Computed values

According to LDA, Zr2HfC3 (space group P-3m1, No. 164) has a total magnetization per formula unit of 0.00 μ_B.
At the r²SCAN level, MnTcO4 (space group Cmmm) (remark: the magnetic order is undecided) shows a total magnetization per formula unit of 0.51 μ_B.
At the r²SCAN level, HfPb2GeO6 (space group Fm-3m, No. 225) shows a total magnetization per formula unit of 0.00 μ_B.
According to r²SCAN, CoGa5B6O18 (space group P-3, No. 147) has a total magnetization per formula unit of 0.00 μ_B.
At the r²SCAN level, BaSbS3 (space group P2_1/c, No. 14) shows a total magnetization per formula unit of 0.00 μ_B.
At the r²SCAN+rVV10 level, Al4SrO7 (space group C2/c, No. 15) shows a total magnetization per formula unit of 0.00 μ_B.
According to r²SCAN, Bi3TiO7 (space group C2221) (remark: the magnetic order is undecided) has a total magnetization per formula unit of 0.37 μ_B.
According to r²SCAN, Zr11C8 (space group P2/m) (remark: the magnetic order is undecided) has a total magnetization per formula unit of 1.10 μ_B.
According to r²SCAN+U, NiTlAtO6 (space group P312, No. 149) has a total magnetization per formula unit of 1.96 μ_B.
At the r²SCAN level, B33 HfPt (space group Cmcm) shows a total magnetization per formula unit of 0.00 μ_B.
According to r²SCAN, PuCuAcO6 (space group C2, No. 5) has a total magnetization per formula unit of 0.00 μ_B.
According to PBE, MoReS4 (space group P-6m2) (remark: another spin order may be lower) has a total magnetization per formula unit of 0.53 μ_B.
At the r²SCAN0 level, AlCe3 (space group P6_3/mmc, No. 194) shows a total magnetization per formula unit of 4.4 μ_B.
According to r²SCAN, CoSrSb2S5 (space group P2_1/m, No. 11) has a total magnetization per formula unit of 0.00 μ_B.
At the r²SCAN level, (VO)2(SeO3)3 (space group P21/c) shows a total magnetization per formula unit of 0.00 μ_B.
At the r²SCAN level, CrIn2S4 (space group I4_1/amd, No. 141) shows a total magnetization per formula unit of 0.00 μ_B.